Calculated properties

- Ca₅SrS₆ (space group C2/m, no. 12), electrons: HSE06 + spin-orbit coupling S at carrier concentration 1e+18 cm⁻³ and T = 300 K -495 uV/K, S at carrier concentration 1e+19 cm⁻³ and T = 300 K -300 uV/K, S at carrier concentration 1e+20 cm⁻³ and T = 300 K -125 uV/K, S at carrier concentration 1e+21 cm⁻³ and T = 300 K -28 uV/K
- FePt (001)/KMgF₃ (100) interface: r²SCAN+rVV10 with HSE06 band edges (remark: this method failed a lab check: a barrier's change between two metals on one substrate) E_c − E_F at the interface 2.92 eV, E_F − E_v at the interface 6.88 eV
- B2 PtHf (space group Pm-3m, no. 221): DFT (r2SCAN) (remark: metallic, and in good metals electrons carry most of the heat) Pugh's ductility index (B/G) 5.28, longitudinal sound velocity v_L 3.76 km s⁻¹, transverse wave speed c_T 1.46 km s⁻¹, average sound velocity 1.66 km s⁻¹, T_Debye 188 K, glass limit of κ_lat 0.54 W/(m K)
- ordered Rb₀.₅K₀.₅C (space group Pmm2, no. 25): HSEsol calculated bandgap 4.5 eV
- GaFe₄Hf (space group F-43m, no. 216): DFT (r2SCAN) Hf-projected spin moment magnitude from a calculation with spin-orbit coupling 0.53 Bohr magnetons, Fe-projected spin moment magnitude from a calculation with spin-orbit coupling 2.35 Bohr magnetons, spin contribution to the total magnetic moment with SOC 7.94 μB per formula unit
- Cd₄MgSe₂Te₃ (space group R3m, no. 160): r²SCAN+D4 (remark: doubtful: it includes the strain energy of another functional's geometry) formation energy -0.7 eV atom⁻¹
- GaAlCr₆N₂ (space group Fm-3m, no. 225): DFT (r2SCAN) frequency of the lowest Γ-point optical mode (negative values denote imaginary frequencies) 134.1 cm⁻¹
- Ga₃InRh₄Ca₂ (space group P-4m2, no. 115): DFT (r2SCAN) ρλ figure of merit along the worst transport axis 33.2 ×10⁻¹⁶ Ω m²
- ZnSnO2 (space group C2/m): DFT (r2SCAN) mass density 5.87 g/cm^3, signed distance to the hull of all other phases (positive above) 128 meV/atom, E_coh 3.99 eV atom⁻¹
- Al₂GaN₃ (space group Cc, no. 9), temp. 600 K: DFT (r2SCAN) size of cubic forces relative to harmonic forces in per cent for classical thermal motion 18, four-phonon percentage of the total scattering rate of heat-carrying phonons 4
- La2MgCrO6 (space group P-1): r²SCAN+U avg. Bader charge (La) 2.15 e, avg. Bader charge (Mg) 1.75 e, avg. Bader charge (Cr) 2.08 e, avg. Bader charge (O) -1.35 e
- URhCsSe₃ (space group Cmcm, no. 63): r²SCAN+rVV10 maximum spin moment within an atomic sphere 1.61 Bohr magnetons, stabilization energy of the best altermagnetic state over the best competing magnetic state -14 meV per magnetic atom
- Al₄Pt₂Mo (space group R-3m, no. 166), lattice parameters set to CrPt₂Al₄ values: DFT (r2SCAN) electronic density of states near the Fermi level (within about 0.4 eV) 0.608 states/eV per atom, Hill-averaged shear modulus G_H 78.49 GPa, VRH-averaged elastic modulus E 206.2 GPa, single-crystal elastic constant C11 295.3 GPa, single-crystal elastic constant C12 131.9 GPa, single-crystal elastic constant C13 128.0 GPa
- Pt₆Sc₂B (space group Fm-3m, no. 225): DFT (r2SCAN) volume per atom 15 Å³ per atom
- S₂Br₂ (space group Aea2, no. 41): r²SCAN+rVV10 first-neighbor distance r(S–S) 1.93 Å, first-neighbor distance r(S–Br) 2.29 Å
- CaZrIr2 (space group P4/mmm), -1.5% biaxial strain in the (001) plane: r²SCAN+SOC (remark: doubtful) electronic density of states near the Fermi level (within about 0.2 eV) 0.344 states/eV per atom, ⟨v_F⟩ 6.374 10⁵ m/s
- MgSrBaP₂ (space group Cmc2₁, no. 36): r²SCAN+rVV10 and r²SCAN stiffness matrix element C11 98.8 GPa, stiffness matrix element C12 31.7 GPa, stiffness matrix element C13 25.9 GPa, stiffness matrix element C22 81.8 GPa, stiffness matrix element C23 31.9 GPa, stiffness matrix element C33 59.0 GPa
- As2Te2Se (space group P21/c): r²SCAN+D4 volume per atom 29 Å³ per atom
- AuCsCl₄ (space group C2/c, no. 15): r²SCAN + spin-orbit coupling intrinsic conductivity normalised by the relaxation time τ at 900 K 5.5e-05 ×10¹⁸ per Ω m s
- AuPtAg₁₀ (space group Fmmm, no. 69), biaxially strained by +1.5% in the (100) plane: hybrid DFT (HSE06) volume per atom 18 Å³ per atom
- TaC (100) deposited on InGaZnO₄ (11-20): r²SCAN+rVV10 shortest interfacial contact distance 2.05 Å, interface dipole potential step ΔV -0.491 eV
- Mg2ZnSeS2 (space group Cmc21): hybrid DFT (HSE06) calculated bandgap 3.8 eV
- ordered NiGa₀.₂₅Al₀.₇₅ (space group R3, no. 146): DFT (r2SCAN) aluminum 3p occupation number per atom 2.3, aluminum 3p band centre (filled states only, Fermi level at zero) -4.10 eV
- rutile GeO2 (space group P42/mnm), N on O's site next to N on O's site: hybrid DFT (HSE06) (remark: the host may rearrange around N_O–N_O(+4); the host may rearrange around N_O(+4)) E_b (energy released on pairing) for N_O (q = 0) + N_O (q = +4) ⇌ (N_O-N_O) (q = +4) 3.02 eV
- ordered Mg₀.₅Zn₀.₅S (space group Pna2₁, no. 33): DFT (r2SCAN) Pugh's ductility index (B/G) 2.61, longitudinal sound velocity v_L 5.84 km s⁻¹, transverse wave speed c_T 2.94 km s⁻¹, average sound velocity 3.30 km s⁻¹, T_Debye 355 K, glass limit of κ_lat 0.85 W/(m K)
- Ba(BrO3)2·H2O (space group C2/c): DFT (r2SCAN) Ba-projected ⟨ω_ph⟩ 91 cm⁻¹, H-projected ⟨ω_ph⟩ 1667 cm⁻¹, Br-projected ⟨ω_ph⟩ 255 cm⁻¹, O-projected ⟨ω_ph⟩ 385 cm⁻¹
- Mn₆SrO₁₁ (space group Cmc2₁, no. 36), temp. 300 K: r²SCAN+U lattice thermal conductivity κ_L 3.8 W/(m K), lattice contribution to thermal conductivity in the isotopically pure limit 3.8 W/(m K), κ_ph with boundary scattering for 100 nm grains 3.0 W/(m K), lattice thermal diffusivity α_L 1.3 mm²/s, constant-volume heat capacity 2.97 MJ/(m³ K), heat-capacity-weighted anharmonic linewidth (% of frequency) 1.7
- MgZn7Se8 (space group F-43m), Hf on Mg's site: DD-RSH-CAM (remark: further charges may be stable) zero-phonon transition energy for hole capture by the q = +1 defect 1.96 eV, E_rel (h⁺ capture at q = +1) 0.26 eV, avg. phonon energy (h⁺ capture at q = +1) 29 meV, Huang–Rhys factor (lower bound) for hole capture in the +1 charge state 8.7, classical nonradiative hole-trapping barrier (defect charge +1 before capture) 2.85 eV, PL peak position for radiative hole capture by the +1 charge state 1.71 eV
- Nb₄SnBa₆O₁₈ (space group R-3m, no. 166): hybrid DFT (HSE06) high-frequency dielectric constant ε_∞ 4.28, index of refraction (n) 2.07, birefringence 0.097, sub-gap reflectivity R 0.121, electronic polarisability 51.9 Å³ per formula unit
- Sn₂Zr (space group Fddd, no. 70): DFT (r2SCAN) zirconium 4d occupation number per atom 3.3, zirconium 4d band centre (filled states only, Fermi level at zero) -1.80 eV, tin 5s occupation number per atom 1.4, tin 5s band centre (filled states only, Fermi level at zero) -7.35 eV, tin 5p occupation number per atom 2.6, tin 5p band centre (filled states only, Fermi level at zero) -3.11 eV
- PdCu2Sn2 (space group P-6m2): DFT (PBEsol) B_0 111 GPa
- Ir₅Ni₂Fe₂ (space group C2/m, no. 12): DFT (r2SCAN) calculated bandgap 0.0 eV